{"compound": "MgZnO2", "space_group": "Cm", "method": "PET-MAD-S 1.6 (machine-learned potential)", "cell volume [Å³]": 188.8, "number of formula units Z": 4}
{"compound": "Si2Cl", "space_group": "R-3m", "method": "r²SCAN+rVV10", "cell volume (hexagonal axes) [Å³]": 416.2, "number of formula units Z": 6}
{"compound": "Zr2CSb2", "space_group": "P-3m1", "method": "r²SCAN", "cell volume (Z = 1) [Å³]": 110.3, "volume per atom [Å³]": 22.06}
{"compound": "Mg2TeO5", "space_group": "C2/c", "method": "HSE06", "cell volume (Z = 4) [Å³]": 353.6, "volume per atom [Å³]": 11.05}
{"compound": "calcium cadmium oxide Ca2CdO3", "space_group": "P-3m1", "method": "r²SCAN", "cell volume [Å³]": 80.85, "number of atoms in the cell": 6, "volume per atom [Å³]": 13.48}
{"compound": "Ag2ZnHfTe4", "space_group": "I-42m", "method": "PBEsol", "cell volume [Å³]": 494.0, "number of atoms in the cell": 16}
{"compound": "W-Rh compound WRh3", "space_group": "Pmmn", "method": "SevenNet-l3i5 (machine-learned potential)", "cell volume [Å³]": 116.4, "number of atoms in the cell": 8}
{"compound": "platinum rhodium boride PtRhB2", "space_group": "I-4m2", "method": "PBEsol", "cell volume (8 atoms) [Å³]": 105.7}
{"compound": "α-zirconium", "method": "EAM (force field)", "cell volume (2 atoms) [Å³]": 46.37, "volume per atom [Å³]": 23.19}
{"compound": "Ca-La-Pt compound CaLa2Pt2", "space_group": "P4/mbm", "method": "r²SCAN", "cell volume (Z = 2) [Å³]": 265.7}
{"compound": "NaCl-type strontium monoselenide", "method": "PBE", "cell volume (8 atoms) [Å³]": 251.7}
{"compound": "tantalum niobium tungsten carbide TaNb2WC4", "space_group": "R3m", "method": "OFR2", "cell volume (hexagonal axes) [Å³]": 262.7, "number of atoms in the cell": 24, "volume per atom [Å³]": 10.95}
{"compound": "platinum nickel titanium silicide PtNi3Ti2Si2", "space_group": "Pm", "method": "PBEsol", "cell volume [Å³]": 101.9, "number of atoms in the cell": 8}
{"compound": "3R-tungsten disulphide", "space_group": "R3m", "method": "r²SCAN+D3(BJ)", "cell volume (hexagonal axes) [Å³]": 161.6, "number of atoms in the cell": 9}
{"compound": "mercury zinc selenide Hg2ZnSe3", "space_group": "Cm", "method": "r²SCAN", "cell volume (Z = 2) [Å³]": 326.0}
{"compound": "Ga2In3AsSb4", "space_group": "Cm", "method": "PBEsol", "cell volume [Å³]": 615.1, "number of formula units Z": 2}
{"compound": "Ca2GeS4", "space_group": "P21/m", "method": "HSE06", "cell volume [Å³]": 324.0, "number of atoms in the cell": 14}
{"compound": "rhodium tin antimonide Rh2SnSb", "space_group": "Pmc21", "method": "r²SCAN", "cell volume [Å³]": 148.4, "number of formula units Z": 2}
{"compound": "calcium copper fluoride CaCu2F8", "space_group": "I422", "method": "r²SCAN", "cell volume [Å³]": 290.0, "number of atoms in the cell": 22}
{"compound": "sodium cobalt manganese sulfide NaCoMn2S4", "space_group": "Pmn21", "method": "r²SCAN", "cell volume (16 atoms) [Å³]": 345.1, "volume per atom [Å³]": 21.57}
{"compound": "Mn3CrSe6", "space_group": "R-3", "method": "r²SCAN", "cell volume (hexagonal axes, 30 atoms) [Å³]": 636.9}
{"compound": "Sr2CdPBi", "space_group": "P4/mmm", "method": "AM05", "cell volume [Å³]": 163.3, "number of formula units Z": 1}
{"compound": "VSc2ON2", "space_group": "Immm", "method": "r²SCAN", "cell volume (Z = 2) [Å³]": 127.4}
{"compound": "K4Si23 clathrate", "method": "LAK", "cell volume (Z = 2) [Å³]": 1095}